DFT results

With revTPSS, we obtain for GaIn₂Sb₃ [P3m1, #156] a unit cell volume (6 atoms) of 197.7 Å³. Calculations on Y2Re2I [R-3m] with r²SCAN+rVV10 yield a unit cell volume (hexagonal axes, 15 atoms) of 391.8 Å³. Calculations on AgAsNa₂ [Cmcm, #63] with PBE yield a unit cell volume (Z = 4) of 375.0 Å³. Calculations on BST50 (BaSrTi₂O₆) [P4mm, #99] with rigid-ion Morse (force field) (remark: doubtful) yield a unit cell volume of 124.5 Å³ and a number of atoms in the cell of 10. With r²SCAN, we obtain for CuGaIrZn [I-4m2, #119] a unit cell volume (Z = 2) of 106.3 Å³. Calculations on Au₂ScSi₂ [I4/mmm, #139] with PBEsol yield a unit cell volume of 172.8 Å³ and a number of formula units Z of 2. Calculations on LiS₂Sb [P4/mmm, #123] with PET-MAD-S 1.6+D3(BJ) (machine-learned potential) yield a unit cell volume of 78.14 Å³ and a number of atoms in the cell of 4. Calculations on AgCs₂I₆Pm [P-3m1, #164] with r²SCAN+rVV10 yield a unit cell volume (Z = 1) of 426.7 Å³. Calculations on Cu15Si4 [I-43d] with r²SCAN yield a unit cell volume of 888.4 Å³ and a number of formula units Z of 4. With MACE-MPA-0 (machine-learned potential), we obtain for CaFeP₂Rh [I-4m2, #119] a unit cell volume of 151.4 Å³, a number of formula units Z of 2 and a volume per atom of 15.14 Å³. With r²SCAN+rVV10, we obtain for Hg₃K₅NaPbSn₂ [Ama2, #40] a unit cell volume (Z = 4) of 1699 Å³. Calculations on Mg2SSe [P4/mmm] with r²SCAN yield a unit cell volume of 75.87 Å³ and a number of formula units Z of 1. Calculations on antiperovskite Ba₃OSn [Pm-3m, #221] with r²SCAN yield a unit cell volume of 163.2 Å³ and a number of formula units Z of 1. With PBEsol+U, we obtain for MgSe₂Zn [P3m1, #156] a unit cell volume (4 atoms) of 97.23 Å³. With PBEsol, we obtain for Cd₄MgS₅ [I-4m2, #119] a unit cell volume of 485.0 Å³ and a number of atoms in the cell of 20. With vdW-DF2, we obtain for Pb₂Pd [I4/mcm, #140] a unit cell volume of 332.3 Å³ and a number of atoms in the cell of 12.